DFT results

Task: estimate the r2SCAN meta-GGA result for orthorhombic ordered Hf0.5Zr1.5Bi in Cmmm, no. 65.
Answer: density of states at the Fermi level with spin-orbit coupling 0.69 per eV per atom

Task: estimate the r2SCAN meta-GGA result for cubic Au2InNd in Fm-3m, no. 225.
Answer: density of states at the Fermi level with spin-orbit coupling 0.38 per eV per atom

Q: What does r2SCAN meta-GGA give for tetragonal Ge3Ir4ScSr2 in P-4m2, no. 115?
A: The density of states at the Fermi level with spin-orbit coupling is 0.44 per eV per atom.

Task: estimate the r²SCAN+rVV10 result for orthorhombic AuBa2Se5Sn in Cmc2_1, no. 36.
Answer: density of states at the Fermi level with spin-orbit coupling 0.22 per eV per atom